melt-quenched amorphous As$_{50}$Sb$_{9}$P$_{9}$S$_{32}$ (at.%) | r2SCAN+rVV10 (remark: a learned potential made the glass) | vibrational entropy (300 K) 4.25 k_B per atom | zero point energy E$_{ZP}$ 34.5 meV/atom
Eu3Ni4Ga4 (I-43m) | r²SCAN | E above hull 0.0 meV/atom | cohesive energy 3.82 eV atom⁻¹ | D(E$_{F}$) 0.75 per eV per atom | bare Sommerfeld coefficient 19.4 mJ/(mol K²) | calculated density 7.91 g/cm³